Calculated properties

Sb2Te2S (R-3m)
functional: r2SCAN+rVV10
conventional cell volume (hexagonal axes): 449.5 Å³
number of atoms in the cell: 15

Sc2MnCuSi4 (Amm2)
functional: PET-OMat-S (machine-learned potential)
conventional cell volume (Z = 2): 248.5 Å³